First-principles data

* Bi1 Ni1 O3 in P21/m, neutral missing nickel atom, Wyckoff 2d, x = 0.5, y = 0, z = 0.5, nickel-rich growth conditions: r2SCAN+U variation of the total magnetic moment 0.0 Bohr magnetons
* B11 TiAg, +2.4% shear deformation between [100] and [001]: optB88-vdW computed Eg 0.00 eV
* CeB2O4F in Pbca: r2SCAN+U E(VB) − E(VB−1) in the spin channel of the valence-band maximum 0.00 eV, depth of the opposite-spin valence-band top below the VBM 2.95 eV
* fergusonite GdNbO4: DFT-r2SCAN elastic constant C46 1.2 GPa
* As2 Nb6 Ni1 in P-62m: DFT-r2SCAN perceptual lightness L* 79, redness (a*) 1, color parameter b* 1, chroma (C*ab) 2
* amorphous Zr1O1.22N0.52 on 4H-SiC: r2SCAN with hybrid band edges (remark: a learned potential made the glass) valence-band offset ΔEv (barrier for holes from 4H-SiC into Zr1O1.22N0.52) 1.195 eV
* epsilon-Zn(OH)2: DFT-HSE06 electronic contribution to the dielectric constant 2.45, optical index n 1.56, optical birefringence 0.006, normal-incidence reflectivity from ε∞ 0.049, αel 4.04 Å³ per formula unit; vs expt.: refractive index = 1.572 (wülfingite, at 589 nm, least principal value)
* Ti2V2Mo3 in C2/m: DFT-r2SCAN Bader partial charge averaged over Ti sites 1.00 e, Bader partial charge averaged over V sites -0.05 e, Bader partial charge averaged over Mo sites -0.64 e